DFT results

cubic Lu₂O₃(110)/trigonal Pr₂O₃(0001) was studied in r2SCAN+rVV10 with HSE06 band edges (remark: 4f levels left out), where its valence band step from Pr₂O₃ to Lu₂O₃ equals -0.109 eV and its conduction band step from Pr₂O₃ to Lu₂O₃ equals 0.412 eV. tetragonal Mg₂In₈Sn (space group #123) was studied in DFT (r2SCAN), where its average Bader volume per Mg atom equals 8.5 Å3, its average Bader volume per In atom equals 29.4 Å3 and its average Bader volume per Sn atom equals 31.6 Å3.